monoclinic HfO2 (P21/c), Y_Hf–Li_i; PBE0; complex binding energy (> 0 is attractive) for Y_Hf× + Li_i• -> (Y_Hf–Li_i)• 0.12 eV; complex binding energy (> 0 is attractive) for Y_Hf′ + Li_i• -> (Y_Hf–Li_i)× 0.30 eV
ZrSnSe2Te2 (P2/m); rVV10; D(E) averaged from about 0.2 eV below to about 0.2 eV above E_F 0.449 states/eV per atom; G_Hill 10.72 GPa; isotropic Young's modulus in the Voigt–Reuss–Hill (VRH) scheme 28.95 GPa; Poisson's ratio ν_H in the Hill approximation 0.351
C5H4OS3 (P21/c); r²SCAN+rVV10 shifted to the HSE06 gap; n (λ = 589 nm, E at 23° to a) 1.76; n (E ∥ b, λ = 589 nm) 2.17; refractive index at 589 nm at 16° to the c axis 2.24
La2GaSbO7 (Imma), at 600 kelvin; r²SCAN; lattice heat conductivity 1.9 W/m·K; isotopically pure κ_ph 1.9 W/m·K; lattice thermal conductivity at a crystallite size of 100 nm 1.7 W/m·K; lattice heat diffusivity 0.66 mm²/s; isochoric heat capacity Cv 2.92 MJ/(m³ K); anharmonic linewidth/frequency (heat-capacity-weighted, %) 7.3
CsCl-type AgZn, Zn 2p core level, reference: zinc, in space group 194; r²SCAN; binding energy E_B (E_F = 0) 1021.84 eV; ΔBE 0.04 eV; initial-state contribution to the binding energy shift -0.16 eV; relaxation contribution to the binding energy shift 0.20 eV
Hf2Mn3Ir (R-3m); r²SCAN; shear modulus 88.8 GPa; elastic modulus (E) 220 GPa; negative ratio of transverse to axial strain 0.24; mass density 12.4 g/cm3; bulk modulus (K) 139 GPa; universal elastic anisotropy (A_U) 0.28
Ti3Zn2 (I4/mmm); r²SCAN; elastic stiffness C11 175 GPa; elastic stiffness C12 48.9 GPa; elastic stiffness C13 118 GPa; elastic stiffness C33 131 GPa; elastic stiffness C44 108 GPa; elastic stiffness C66 39.6 GPa
rutile NiF2; PBE0; formation energy -2.50 eV atom⁻¹ [measured: formation enthalpy -657 kJ/mol, or -2.27 eV/atom (tetragonal, 298 K)]
LaMg2Zn3 (P6/mmm); r²SCAN; interband part of Im ε(ω) at a photon energy of 3 eV 10; interband part of Im ε(ω) at a photon energy of 5 eV 4.2
Ti4MnIr5 (P4/mmm); r²SCAN; small-sphere absorption in water over the 400–700 nm range 8.2 μm²/μm³; small-sphere absorption in water over the 700–1350 nm range 5.5 μm²/μm³
AsSeCl (P21/m), two-dimensional crystal, layer count 1; MACE-MPA-0+D3(BJ) (machine-learned potential); cleaving energy 0.27 J m⁻²
Mg2AlB6 (R-3m); GGA-PBEsol; D(E) averaged from about 0.4 eV below to about 0.4 eV above E_F 0.172 states/eV per atom; G_Hill 125.5 GPa; isotropic Young's modulus in the Voigt–Reuss–Hill (VRH) scheme 301.5 GPa; Γ-point frequency of the computational cell's topmost phonon branch 831.9 cm^-1; enthalpy of mixing ΔH_mix from the P6/mmm end members AlB2 and MgB2 -23.85 meV atom⁻¹; Poisson's ratio ν_H in the Hill approximation 0.201
Hf10Si7 (P-31m); r²SCAN (remark: metallic, and in good metals electrons carry most of the heat); bulk/shear modulus ratio 1.63; longitudinal sound velocity 5.00 km s⁻¹; transverse elastic wave velocity v_t 2.90 km s⁻¹; average elastic wave velocity v_m 3.22 km s⁻¹; Debye temperature T_D 366 K; minimum lattice thermal conductivity 0.87 W/m·K
NaRhS2 (P-3m1); mTASK (remark: doubtful); m_e* 0.53 m₀
NaNpI4 (C2/m); r²SCAN+rVV10; m(Np) 3.83 Bohr magnetons
Mg5ZrPd6(011) slab (Immm), top layer Mg, then Pd, Mg, Pd, Mg, Pd and Zr; r²SCAN; E_vac − E_F 3.34 eV
cubic Y2O3 (Ia-3), O vacancy; HSE; zero-phonon line energy E_ZPL for capture of a hole by the defect with charge +1 3.09 eV; reorganisation energy λ for hole capture by a centre of charge +1 1.05 eV; average phonon energy for hole capture in charge state +1 50 meV; S (Huang–Rhys, lower bound) for h⁺ capture at q = +1 21.0; classical hole capture barrier from the configuration coordinate diagram (initial charge +1) 0.99 eV; luminescence band maximum for radiative capture of a hole by the defect with charge +1 2.04 eV
Ag5Au2Te4 (C2/m); r²SCAN+rVV10; average atomic basin volume of silver from Bader analysis 20.3 Å³; average atomic basin volume of gold from Bader analysis 22.4 Å³; average atomic basin volume of tellurium from Bader analysis 34.4 Å³
CaSn5Se6 (C2/m); r²SCAN+rVV10 (remark: has imaginary modes); lowest phonon frequency ω_min (imaginary shown as negative) -16 cm^-1
Ba2Zn2As2O (C2/m); r²SCAN; optical permittivity ε_opt 8.38; ε_ionic 14.2; refractive index (RI) 2.90; refractive index anisotropy (Δn) 0.339; normal-incidence reflectivity from ε_∞ 0.237; electronic polarizability volume 27.1 Å³ per formula unit
La2MgRh3P4 (P-4m2); r²SCAN; CIELAB lightness 68; a* value 4; CIELAB b* 0.00; chroma C* 4
CaTiTeO6 (P312); r²SCAN; density-of-states mass of conduction electrons 1.1 m₀; N_C (300 K) 2.8e+19 cm⁻³; gap to the next-higher conduction band 1.01 eV; effective mass of holes 6.5 m₀; m*_DOS,h 13 m₀; effective density of states for holes at T = 300 K 1.1e+21 cm⁻³
YAg/β-Ga2O3 (100) metal-semiconductor junction; r²SCAN; interfacial energy γ -5.35 J m⁻²
ordered SrIn0.5Al0.5 (Amm2); r²SCAN; width of the energy range where the principal components of Re ε differ in sign 0.70 eV; average imaginary part of the interband relative permittivity (800–2500 nm) 19